HSE06 gives L10 FePt (P4/mmm) a unit cell volume (Z = 1) of 28.34 Å³.